First-principles data

We ran r2SCAN on NiFeHf2 (No. 123) and found that its magnetic ordering temperature in the mean-field approximation is 785 K, its asymptotic Curie temperature is 785 K and its magnon energy bandwidth is 616 meV.
When InMnF5 (No. 71) is calculated with r²SCAN+U, the magnetic ordering temperature in the mean-field approximation is 16 K and the asymptotic Curie temperature is -20 K.
We ran r²SCAN+rVV10 on OsTe2Cl12 (P-1) and found that its magnetic ordering temperature in the mean-field approximation is 9.3 K, its asymptotic Curie temperature is 1.1 K, its magnon energy bandwidth is 3.7 meV and its highest magnon speed is 1.7 km/s.
When CrBeCsSe3 (No. 63) is calculated with r²SCAN+rVV10, the magnetic ordering temperature in the mean-field approximation is 132 K, the magnon energy bandwidth is 42 meV and the slowest magnon speed is 2.1 km/s.